| crystal | symmetry | functional | r²SCAN bandgap excluding SOC [eV] |
|---|---|---|---|
| Na4PbGe2Te6 | C2, No. 5 | DFT-r2SCAN | 1.20 |